| formula | space group | theory | result |
|---|---|---|---|
| NbFe4Ru | F-43m, cubic | DFT-r2SCAN | unscreened Drude ħω_p 3.30 eV; energy of the lowest-lying plasmon 9.69 eV; solar absorptivity of the opaque material 39 %; VLT (10 nm film) 13 %; mean imaginary dielectric constant ε₂ due to interband transitions at wavelengths of 800 to 2500 nm 45 |
| TiTaPd | P4/nmm, tetragonal | DFT-r2SCAN | unscreened Drude ħω_p 4.32 eV; unscreened plasma energy (minimum over polarisation directions) 3.82 eV; energy of the lowest-lying plasmon 14.89 eV; solar absorptivity of the opaque material 40 %; VLT (10 nm film) 14 %; spectral width of the indefinite-permittivity range 0.00 eV |
| LaZnGa2Al | I-4m2, tetragonal | DFT-r2SCAN | unscreened Drude ħω_p 3.68 eV; unscreened plasma energy (minimum over polarisation directions) 3.54 eV; energy of the lowest-lying plasmon 13.61 eV; solar absorptivity of the opaque material 40 %; VLT (10 nm film) 17 %; spectral width of the indefinite-permittivity range 0.00 eV |
| LaZn2Al2 | I4/mmm, tetragonal | DFT-r2SCAN | unscreened Drude ħω_p 5.06 eV; unscreened plasma energy (minimum over polarisation directions) 4.87 eV; energy of the lowest-lying plasmon 13.07 eV; solar absorptivity of the opaque material 40 %; VLT (10 nm film) 18 %; spectral width of the indefinite-permittivity range 0.00 eV |
| Au2AgGa | P4/mmm, tetragonal | DFT-r2SCAN | unscreened Drude ħω_p 7.81 eV; unscreened plasma energy (minimum over polarisation directions) 7.37 eV; localised surface plasmon Q factor (−ε1/ε2) for 633 nm light 0.90; solar absorptivity of the opaque material 24 %; VLT (10 nm film) 26 %; spectral width of the indefinite-permittivity range 0.00 eV |
| La2CuZn3Ga4 | P-4m2, tetragonal | DFT-r2SCAN | unscreened Drude ħω_p 4.84 eV; unscreened plasma energy (minimum over polarisation directions) 4.17 eV; energy of the lowest-lying plasmon 13.38 eV; localised surface plasmon Q factor (−ε1/ε2) for 633 nm light 0.07; solar absorptivity of the opaque material 40 %; VLT (10 nm film) 22 % |
| Zr9Mo4Ir | P6_3/mmc, hexagonal | DFT-r2SCAN | unscreened Drude ħω_p 2.12 eV; energy of the lowest-lying plasmon 18.37 eV; localised surface plasmon Q factor (−ε1/ε2) for 633 nm light 0.19; solar absorptivity of the opaque material 36 %; VLT (10 nm film) 18 %; spectral width of the indefinite-permittivity range 0.00 eV |
| ordered HfTa0.5Nb2.5 | I4/mmm, tetragonal | DFT-r2SCAN | unscreened Drude ħω_p 6.43 eV; unscreened plasma energy (minimum over polarisation directions) 5.20 eV; energy of the lowest-lying plasmon 13.04 eV; localised surface plasmon Q factor (−ε1/ε2) for 633 nm light 0.74; solar absorptivity of the opaque material 32 %; VLT (10 nm film) 35 % |
| CaSc4O6 | Cmcm, orthorhombic | DFT-r2SCAN | unscreened Drude ħω_p 2.92 eV; unscreened plasma energy (minimum over polarisation directions) 0.85 eV; energy of the lowest-lying plasmon 2.35 eV; width of the transparency window above the plasmon 2.85 eV; localised surface plasmon Q factor (−ε1/ε2) for 633 nm light 1.8; solar absorptivity of the opaque material 48 % |
| Tl2GaF8 | C2/m, monoclinic | DFT-r2SCAN | unscreened Drude ħω_p 2.27 eV; unscreened plasma energy (minimum over polarisation directions) 1.54 eV; energy of the lowest-lying plasmon 1.91 eV; interband absorption onset energy 4.52 eV; width of the transparency window above the plasmon 2.60 eV; solar absorptivity of the opaque material 68 % |
| TiV2Fe | Immm, orthorhombic | DFT-r2SCAN | unscreened Drude ħω_p 5.08 eV; unscreened plasma energy (minimum over polarisation directions) 4.14 eV; energy of the lowest-lying plasmon 12.31 eV; solar absorptivity of the opaque material 38 %; VLT (10 nm film) 11 %; spectral width of the indefinite-permittivity range 0.00 eV |
| Sr3Sb2O | Cmcm | r2SCAN+rVV10 | unscreened Drude ħω_p 4.22 eV; unscreened plasma energy (minimum over polarisation directions) 0.13 eV; energy of the lowest-lying plasmon 2.59 eV; width of the transparency window above the plasmon 0.28 eV; solar absorptivity of the opaque material 51 % |